{"formula": "Be1 Te2 Zn1", "sg": "Pmn21, no. 31", "xc": "r²SCAN and r²SCAN+rVV10", "refractive indices for light polarised (along a)": 2.681, "refractive indices for light polarised (along b)": 2.715, "refractive indices for light polarised (along c)": 2.703}
{"formula": "Al5 P3 S3", "sg": "Pmm2, no. 25", "xc": "r2SCAN meta-GGA", "refractive indices for light polarised (along a)": 2.424, "refractive indices for light polarised (along b)": 2.375, "refractive indices for light polarised (along c)": 2.404}
{"formula": "4H-plumbous iodide", "sg": "P63mc, no. 186", "xc": "r2SCAN meta-GGA", "refractive indices for light polarised (across c)": 2.466, "refractive indices for light polarised (along c)": 2.156, "expt.": "PbI2 (P-3m1): refractive index = 2.8 (at 589 nm, in the basal plane), refractive index = 2.13 (at 589 nm, along c)"}
{"formula": "MgGa2O4", "sg": "R3m", "xc": "r2SCAN meta-GGA", "refractive indices for light polarised (across c)": 1.898, "refractive indices for light polarised (along c)": 1.861, "expt.": "MgGa2O4 (spinel, Fd-3m): refractive index = 2 (single crystal, at 300 nm, ellipsometry), refractive index = 1.869 (single crystal, at 800 nm, ellipsometry)"}
{"formula": "PON (phosphoryl nitride)", "sg": "I212121, no. 24", "xc": "r2SCAN meta-GGA", "refractive indices for light polarised (along a)": 1.678, "refractive indices for light polarised (along b)": 1.816, "refractive indices for light polarised (along c)": 1.733}
{"formula": "La1 O6 Pt1 Sb1", "sg": "P312, no. 149", "xc": "r2SCAN meta-GGA", "refractive indices for light polarised (across c)": 2.196, "refractive indices for light polarised (along c)": 1.984}
{"formula": "Tl3AsSe3 (thallium arsenic selenide)", "sg": "R3m, no. 160", "xc": "r²SCAN and r²SCAN+rVV10", "refractive indices for light polarised (across c)": 3.322, "refractive indices for light polarised (along c)": 3.103, "expt.": "refractive index = 3.35 (in the basal plane, n_infinity, electronic long-wavelength limit), refractive index = 3.16 (along c)"}
{"formula": "Zn(IO3)2 (zinc iodate)", "sg": "P21, no. 4", "xc": "r2SCAN meta-GGA", "refractive indices for light polarised (along b)": 1.871, "refractive indices for light polarised (at θ = 72° from z and φ = 180° from x)": 2.008, "refractive indices for light polarised (at θ = 18° from z and φ = 0° from x)": 2.029}